DFT results

Within DFT (r2SCAN), YbCuSi (P63/mmc) is found to have an optical reflectivity R at 450 nm of 58 %, an optical reflectivity R at 550 nm of 67 %, an optical reflectivity R at 633 nm of 72 % and an optical reflectivity R at 650 nm of 73 %.